Computed values

- K2HgO2 (I4/mmm): r2SCAN calculated band gap 2.49 eV